Simulation summary

Zr4InGaN2 (P-6m2, no. 187) by r2SCAN -> E above hull 36 meV/atom, cohesive energy per atom 5.94 eV atom⁻¹, density of states at the Fermi energy 0.29 per eV per atom, unrenormalised electronic heat capacity coefficient 5.36 mJ/(mol K²), calculated density 7.14 g cm⁻³
ScZrRuGa (P4mm, no. 99) by r2SCAN -> E above hull 49 meV/atom, cohesive energy per atom 5.38 eV atom⁻¹, density of states at the Fermi energy 0.32 per eV per atom, unrenormalised electronic heat capacity coefficient 3.00 mJ/(mol K²), calculated density 7.16 g cm⁻³
LaAg3Ga2 (C2/m, no. 12) by r2SCAN -> E above hull 81 meV/atom, cohesive energy per atom 3.37 eV atom⁻¹, density of states at the Fermi energy 0.53 per eV per atom, unrenormalised electronic heat capacity coefficient 7.56 mJ/(mol K²), calculated density 8.05 g cm⁻³
Ni3Pt2B2 (C2/m, no. 12) by r2SCAN -> E above hull 35 meV/atom, cohesive energy per atom 5.62 eV atom⁻¹, density of states at the Fermi energy 0.42 per eV per atom, unrenormalised electronic heat capacity coefficient 6.93 mJ/(mol K²), calculated density 13.33 g cm⁻³, DFT+SOC formation energy -0.229 eV atom⁻¹
pyrochlore Pr2Ir2O7 by r2SCAN -> E above hull 13 meV/atom, density of states at the Fermi energy 0.36 per eV per atom, unrenormalised electronic heat capacity coefficient 9.2 mJ/(mol K²), calculated density 9.07 g cm⁻³, μ_net without 4f moments 0.00 μB per formula unit
Gd2In (P6_3/mmc, no. 194) by r2SCAN -> E above hull 0.0 meV/atom, cohesive energy per atom 3.96 eV atom⁻¹, density of states at the Fermi energy 0.85 per eV per atom, unrenormalised electronic heat capacity coefficient 6.00 mJ/(mol K²), calculated density 8.23 g cm⁻³
BaRh2Sn2 (P2_1/c, no. 14) by r2SCAN -> E above hull 6 meV/atom, cohesive energy per atom 4.54 eV atom⁻¹, density of states at the Fermi energy 0.44 per eV per atom, unrenormalised electronic heat capacity coefficient 5.20 mJ/(mol K²), calculated density 7.55 g cm⁻³, DFT+SOC formation energy -0.655 eV atom⁻¹
Mg5Au3 (I4/mcm, no. 140) by r2SCAN -> E above hull 40 meV/atom, cohesive energy per atom 2.85 eV atom⁻¹, density of states at the Fermi energy 0.30 per eV per atom, unrenormalised electronic heat capacity coefficient 5.76 mJ/(mol K²), calculated density 7.66 g cm⁻³, DFT+SOC formation energy -0.513 eV atom⁻¹